First-principles data

Crystal & Space group & Theory & Remark & Result \\
\hline
LaPd3Ga8 & Pm-3m & DFT (r2SCAN) & - & magnetic moment 0.00 μB/formula unit \\
AgMnTe2 & R3m, rhombohedral & OFR2 & not the ground state & total magnetic moment 4.00 μB per formula unit \\